Within r2SCAN, Ca2HfNbN4 in P2/m is found to have a conventional cell volume of 100.0 Å³ and a number of formula units Z of 1.